Computed values

Calculations on Bi3SbO2S4 (space group Cm) with DFT-r2SCAN yield a conventional cell volume of 474.6 Å³ and a number of formula units Z of 2.